Computed values

r2SCAN+rVV10 gives ZnGa2GeAs4 (space group #112) a magnetic moment of 0.00 μB per formula unit.

r2SCAN+rVV10 gives LaCdAsO (space group #129) a magnetic moment of 0.00 μB per formula unit.

r2SCAN gives CaPdSn2 (space group #63) a magnetic moment of 0.00 μB per formula unit.

optB86b-vdW gives Bi4Po2S (space group #166) a magnetic moment of 0.00 μB per formula unit.

LAK gives δ3-molybdenum mononitride a magnetic moment of 0.00 μB per formula unit.

r2SCAN gives Sc6RuBi2 (space group #189) a magnetic moment of 0.67 μB per formula unit.

HSEsol gives Ir2SiSb2Te (space group #4) a magnetic moment of 0.00 μB per formula unit.

r2SCAN gives Ac2O2S (space group P-3m1) a magnetic moment of 0.00 μB per formula unit.

HSEsol gives VNbO4 (space group Pc) (remark: another spin order may be lower) a magnetic moment of 2.00 μB per formula unit.

BEEF-vdW predicts that hexagonal FeGe (space group P6/mmm) (remark: other calculations of this phase find no net moment) has a magnetic moment of 1.40 μB per formula unit.

HSE06 gives Ce3ZrO8 (space group P4/mmm) a magnetic moment of 0.00 μB per formula unit.

r2SCAN+rVV10 gives sodium ozonide (space group #54) a magnetic moment of 0.00 μB per formula unit.

r2SCAN+rVV10 predicts that Au2TlP2 (space group Cmcm) has a magnetic moment of 0.00 μB per formula unit.

rSCAN gives CrGaB2O6 (space group R-3) a magnetic moment of 3.0 μB per formula unit.

r2SCAN gives Mg2AgB3 (space group #164) a magnetic moment of 0.00 μB per formula unit.

r2SCAN predicts that Ba2VSi2O8 (space group #100) (remark: the magnetic order is undecided) has a magnetic moment of 0.00 μB per formula unit.

PBEsol predicts that Nb2TiO6 (space group #164) has a magnetic moment of 0.29 μB per formula unit.

r2SCAN+rVV10 predicts that Y2C2Te (space group C2/c) has a magnetic moment of 0.00 μB per formula unit.

r2SCAN predicts that Al2Zr5N3 (space group #166) has a magnetic moment of 0.00 μB per formula unit.

HSEsol predicts that LHO pyrochlore has a magnetic moment of 0.00 μB per formula unit.

PBE gives Ti4Fe3Co (space group #229) a magnetic moment of 0.85 μB per formula unit.

r2SCAN+U gives RbV2F6 (space group #225) a magnetic moment of 0.00 μB per formula unit.

r2SCAN gives Be50C19N8 (space group P-31m) a magnetic moment of 0.00 μB per formula unit.

r2SCAN+rVV10 gives NaIrSe2 (space group #166) a magnetic moment of 0.00 μB per formula unit.

r2SCAN gives Nb2FeAl3 (space group #194) a magnetic moment of 0.00 μB per formula unit.

r2SCAN+U+rVV10 gives Cs2MnCl6 (space group Fm-3m) a magnetic moment of 0.00 μB per formula unit.

r2SCAN predicts that Ta2PdGe2 (space group I4/mmm) (remark: the magnetic order is undecided) has a magnetic moment of 0.4 μB per formula unit.

PBE predicts that Lu12Ni2In3 (space group I4/mmm) has a magnetic moment of 0.00 μB per formula unit.

r2SCAN+U predicts that Rb7Fe2F11 (space group #12) has a magnetic moment of 0.00 μB per formula unit.

PBEsol predicts that L10 NiPt (space group #123) has a magnetic moment of 1.04 μB per formula unit.

PBEsol predicts that TiCrN2 (space group #10) (remark: another spin order may be lower) has a magnetic moment of 2.15 μB per formula unit.

PBE predicts that Fe2CoZnC (space group P4/mmm) has a magnetic moment of 3.23 μB per formula unit.